First-principles data

Calculations on a (2 0 1)-oriented surface of NiZrSi (Pnma) (spin-restricted) with DFT (r2SCAN) yield a surface formation energy of 2.33 J m-2.

With DFT (r2SCAN), we obtain for a (1 0 0)-oriented surface of FeB-type CuLa (outermost layer La, subsurface Cu) a surface formation energy of 1.01 J m-2.

Calculations on the (100) surface of ErPtAl (Pnma) (ending in Er over Al) with DFT (r2SCAN) yield a surface formation energy of 1.53 J m-2.

With DFT (r2SCAN), we obtain for a (1 1 0)-oriented surface of sodalite-type Al₃Li₄Ge₃O₁₂Br (outermost layer a half layer of AlGe, subsurface 2 O) a surface formation energy of 1.74 J m-2.

With DFT (r2SCAN), we obtain for a (0 0 1)-oriented surface of Ca₃Ba₂Si₂N₆ (P1̄) a surface formation energy of 0.72 J m-2.

Calculations on a (1 0 0)-oriented surface of Ho₄Sb₃ (I4̄3d) with r2SCAN+rVV10 yield a surface formation energy of 1.22 J m-2.

With PET-MAD-S 1.6 (machine-learned potential), we obtain for a (1 1 0)-oriented surface of InLiK₂As₂ (Cmce) (film thickness 4.9 Å) a surface formation energy of 0.54 J m-2.

With DFT (r2SCAN), we obtain for a (0 0 1)-oriented surface of NiTc (I4₁/amd) (spin-restricted) a surface formation energy of 2.88 J m-2.

Calculations on the (0001) surface of Ti14W4B4C17 (R-3m) with DFT (r2SCAN) yield a surface formation energy of 0.83 J m-2.

With DFT (r2SCAN), we obtain for a (0 0 1)-oriented surface of Ta₂AgLaO₇ (I4̄m2) (remark: may be polar) a surface formation energy of 1.20 J m-2.

With r2SCAN+U, we obtain for a (0001)-oriented surface of RuScNi₂O₆ (R3) a surface formation energy of 1.18 J m-2.

Calculations on a (0 1 0)-oriented surface of NbTa₃B (Cmcm) with r2SCAN+rVV10 yield a surface formation energy of 2.98 J m-2.

Calculations on a (1 0 1)-oriented surface of Cr₂Ba₂CsF₁₁ (I4/mmm) (outermost layer a half layer of Cs, subsurface 2 F) with r2SCAN+U yield a surface formation energy of 0.39 J m-2.

Calculations on a (1 0 0)-oriented surface of IrCoTaMg (F4̄3m) (outermost layer a half layer of CoIr, subsurface MgTa) with DFT (r2SCAN) yield a surface formation energy of 2.79 J m-2.

With DFT (r2SCAN), we obtain for a (1 1 0)-oriented surface of CaBa₂F₆ (Immm) (outermost layer F, subsurface 2 F) a surface formation energy of 0.32 J m-2.

Calculations on a (101̄0)-oriented surface of ZnYMg (P6̄2m) (film thickness 19.3 Å) with DFT (PBEsol) yield a surface formation energy of 1.34 J m-2.

With DFT (r2SCAN), we obtain for the (121) surface of IrZn4 (I4/m) a surface formation energy of 1.16 J m-2.

Calculations on a (2 0 1)-oriented surface of InSb₃Te₆ (P2₁/m) with r2SCAN+rVV10 (remark: may be polar) yield a surface formation energy of 0.28 J m-2.

Calculations on a (011̄1)-oriented surface of GaCr₃W₂ (P3̄m1) with DFT (r2SCAN) yield a surface formation energy of 3.05 J m-2.

With r2SCAN+rVV10, we obtain for a (101̄0)-oriented surface of CdK₆Te₄ (P6₃mc) a surface formation energy of 0.27 J m-2.

Calculations on a (2 1 1̄)-oriented surface of ScBO₃ (scandium borate) (P2₁/c) with DFT (r2SCAN) (remark: perhaps lowered by a distortion) yield a surface formation energy of 0.91 J m-2.

Calculations on a (022̄1)-oriented surface of Al₃IrZr₂ (R3̄m) with DFT (r2SCAN) yield a surface formation energy of 1.88 J m-2.

With DFT (r2SCAN), we obtain for a (011̄2)-oriented surface of AgY₂KO₄ (P3̄m1) a surface formation energy of 0.72 J m-2.

With DFT (r2SCAN), we obtain for a (1 1 0)-oriented surface of kravtsovite (Ag₂PdS) (outermost layer Ag, subsurface S, Ag and 2 Pd) a surface formation energy of 0.59 J m-2.